| Compound | Space group | System | Functional | Remark | Result | measured |
|---|---|---|---|---|---|---|
| Ca2Zn(BO3)2 | C2/m | - | r2SCAN | - | elastic stiffness C11 204 GPa; elastic stiffness C12 84.4 GPa; elastic stiffness C13 82.2 GPa; elastic stiffness C22 296 GPa; elastic stiffness C23 62.9 GPa; elastic stiffness C33 185 GPa | - |
| Al12Si | Im-3 | (110) surface, ending in half a plane of Si over Al | r2SCAN | - | surface energy σ 0.85 J/m2 | - |
| CoRh5S8 | F-43m | - | r2SCAN | - | incompressibility 110 GPa | - |
| monoclinic Al2O3(100) on hexagonal CuAlO2(10-10) | - | - | r²SCAN+rVV10 | - | separation work 0.825 J/m2; shortest interatomic distance across the interface 1.87 angstrom; interfacial dipole 0.0239 eV | - |
| Na2TiNi2S4 | C2/m | - | PBEsol+DMFT | - | largest persistent d-electron local moment in the paramagnet 0.236 μB; maximum equal-time d-shell moment 1.503 μB; mass enhancement m*/m 1.599 | - |
| CsAg2SbCl6 | R3 | - | HSE06 | - | calculated smallest direct gap 3.96 eV; calculated band gap with SOC 3.71 eV; calculated minimum direct band gap with spin-orbit coupling 3.75 eV | - |
| RbSrRuO3 | C2/m | - | r²SCAN shifted to the HSE06 gap | - | refractive index at 589 nm nearly normal to the bc plane 2.24; refractive index at 10° from [001] at a wavelength of 589 nm 2.25; refractive index nb at 589 nm 2.76 | - |
| Cu2AgGa | Pmmn | - | r2SCAN | - | Vzz at the Ga nucleus 3.27 ×10²¹ V/m²; ηQ(Ga) 0.79; magnitude of CQ(Ga) 13.5 MHz; highest ν_NQR(Ga) 7.44 MHz | - |
| Cu2FeF6 | P2_1/c | - | r²SCAN+U | - | calculated band gap 0.28 eV | - |
| Ti6VMn2 | C2/m | - | r2SCAN | - | magnitude of CQ(Mn) 5.26 MHz; highest ν_NQR(Mn) 1.53 MHz | - |
| Bi3FeO6 | Cmc2_1 | (0 1 0) face, 2 O termination above O, from the bulk band edges | HSE06 | - | E_vac − E_VBM 6.50 eV | - |
| Y3Si2 | P4/mbm | - | r2SCAN | - | reflectance (λ = 450 nm) 49 %; reflectance (λ = 550 nm) 45 %; reflectance (λ = 633 nm) 45 %; reflectance (λ = 650 nm) 44 % | - |
| Fm-3m DyH2(111) on P-4m2 Si3Ge(112) [diamond structure (110)] | - | - | r²SCAN+rVV10 | this method failed a lab check: work of separation | separation work 2.22 J/m2 | - |
| B8 MgTe | - | +1.5% isotropic strain within the (0001) plane | GW (G₀W₀@r²SCAN) | - | calculated band gap 1.79 eV | unstrained MgTe (phase not stated): band gap 3.49 eV |
| LaPt5 | P6/mmm | - | r2SCAN | - | plasma energy 4.85 eV; rms band velocity at the Fermi level 5.06 ×10⁵ m/s; product of resistivity and mean free path 11.1 ×10⁻¹⁶ Ω m²; ħω_p,min 4.13 eV; largest principal plasma frequency 6.03 eV; product of resistivity and electron mean free path along the most favourable axis 7.29 ×10⁻¹⁶ Ω m² | - |
| Na3Sr2EuBiAs2 | Amm2 | - | HSE06 | - | calculated band gap 0.93 eV | - |